Simulation summary

Compound; Space group; Functional; Result
Mn₁₅CuSe₁₅Br; Cm; DFT-HSE06; unit cell volume (Z = 2) 1649 Å³
RuMnNbTi; Cmm2; SOGGA; unit cell volume (8 atoms) 111.5 Å³
In₃Pt₂Mg₄; C2/m; DFT-r2SCAN; "unit-cell volume (18 atoms) 360.7 Å³; volume per atom 20.04 Å³"
TiGeO₄; P2/c; DFT-PBEsol; "conventional cell volume 116.4 Å³; number of atoms in the cell 12; volume per atom 9.700 Å³"
Cu₃PS₄; Pc; DFT-PBEsol; unit cell volume (16 atoms) 277.9 Å³
Ag2Pd3Zn; P4/mmm; MS-B86bl; unit cell volume (6 atoms) 91.57 Å³
Sr₃BaO₃; R3m; DFT-r2SCAN; "volume of the unit cell (hexagonal axes) 584.1 Å³; number of atoms in the cell 21"
Sn₈AuAg; C222; DFT-r2SCAN; "unit cell volume (Z = 2) 511.5 Å³; volume per atom 25.57 Å³"
CuGeAsTe; C2/m; r²SCAN+rVV10; unit cell volume (144 atoms) 3463 Å³
Zr₃CCl₈; Fmmm; DFT-r2SCAN; "volume of the unit cell 3562 Å³; number of formula units Z 8"
ZnBe4S5; I-4m2; DFT-HSE06; "cell volume V (Z = 2) 307.0 Å³; volume per atom 15.35 Å³"
MgLuNi2P2; P-3m1; DFT-r2SCAN; "volume of the unit cell 91.45 Å³; number of formula units Z 1"